Simulation summary

1. C₃Si₃Ti₂V₄ (space group C2/c): r2SCAN unit cell volume 559.2 Å³, number of atoms in the cell 48
2. Fe₂Ni₅ (space group C2/c): r2SCAN cell volume (Z = 4) 306.3 Å³
3. Sc2RuFeO6 (space group R3): CHGNet 0.3.0 (machine-learned potential) unit cell volume (hexagonal axes, 30 atoms) 341.6 Å³
4. MoSi₈W₃ (space group C2/m): MACE-MPA-0 (machine-learned potential) volume of the conventional unit cell 324.5 Å³, number of formula units Z 2
5. LaRhNiZn (space group R3m): HSE06 unit cell volume (hexagonal axes) 227.9 Å³, number of formula units Z 3
6. Sn11Ge12TeO48 (space group Cmmm): B3LYP cell volume (144 atoms) 1585 Å³
7. BiF₂₀Sb₃ (space group C2): r2SCAN+rVV10 cell volume V (48 atoms) 637.9 Å³
8. Ba2MnTeO6 (space group Fm-3m): PBEsol volume of the conventional unit cell (40 atoms) 544.7 Å³
9. Ba₃Si₁₆Sr₅ (space group Pm): r2SCAN unit cell volume 650.4 Å³, number of atoms in the cell 24
10. Se₂SnSr (space group Imma): PBE unit cell volume (Z = 8) 955.4 Å³
11. CdGa₂S₃Se (space group P1): r2SCANh volume of the unit cell (Z = 1) 165.0 Å³
12. RuSe2 (space group Pnnm): r2SCAN conventional cell volume (Z = 2) 110.3 Å³
13. wurtzite manganese monoxide: HSE06 cell volume (4 atoms) 52.76 Å³, volume per atom 13.19 Å³
14. GeO₂Sn (space group Cmc2₁): rev-vdW-DF2 volume of the unit cell 263.9 Å³, number of formula units Z 4
15. HfZrO₄ (HZO) (space group I4₁/a): PBEsol volume of the unit cell 263.2 Å³, number of atoms in the cell 24, volume per atom 10.97 Å³
16. NaHoGe2Te4 (space group P21/m): r2SCAN+rVV10 unit cell volume 462.7 Å³, number of atoms in the cell 16
17. MnPTa (space group P4/nmm): PET-OMat-S (machine-learned potential) unit cell volume (Z = 2) 79.75 Å³
18. SSe₂Zn₃ (space group Cmc2₁): PET-MAD-S 1.6 (machine-learned potential) unit cell volume 520.1 Å³, number of atoms in the cell 24
19. TaO (tantalum monoxide) (space group P6̄2m): r2SCAN volume of the conventional unit cell 69.84 Å³, number of formula units Z 3, volume per atom 11.64 Å³
20. CuRu₂W (space group Fm3̄m): r2SCAN unit-cell volume (16 atoms) 219.9 Å³
21. F₉GaTi₂ (space group P3̄m1): r2SCAN volume of the conventional unit cell (Z = 1) 174.5 Å³
22. ScTe (scandium monotelluride) (space group P6₃/mmc): mBEEF unit-cell volume (8 atoms) 203.9 Å³
23. seifertite (SiO2) (space group Pbcn): SevenNet-0+D3(BJ) (machine-learned potential) unit cell volume (Z = 4) 93.10 Å³
24. BeClI (space group C2/c): rev-vdW-DF2 unit cell volume 1387 Å³, number of formula units Z 16
25. NTi₆ (space group Cmmm): r2SCAN unit cell volume 211.7 Å³, number of atoms in the cell 14
26. BMg₂N₃Zn (space group P6₃/mmc): HSE06 conventional cell volume (Z = 2) 170.0 Å³
27. Ge (germanium) (space group P4₃2₁2): Tersoff (force field) unit cell volume 261.4 Å³, number of atoms in the cell 12, volume per atom 21.78 Å³
28. CdHgS₃SeZn₂ (space group Amm2): ωB97X volume of the conventional unit cell 374.9 Å³, number of formula units Z 2
29. CGeSn₂ (space group Cm): PET-MAD-S 1.6 (machine-learned potential) cell volume V (Z = 2) 155.3 Å³
30. Mo₂C (dimolybdenum carbide) (space group P3̄m1): LDA unit cell volume (3 atoms) 36.20 Å³, volume per atom 12.07 Å³
31. BaCdCl₂F₂ (space group R3̄m): BLYP unit cell volume (hexagonal axes, Z = 3) 487.6 Å³
32. EuMoO₆Sr₂ (space group C2/m): r2SCAN unit cell volume 288.2 Å³, number of atoms in the cell 20